MnRh5Se8 in F-43m, No. 216 | r²SCAN | ⟨μ_spin(Mn)⟩ including induced moments: 4.14 Bohr magnetons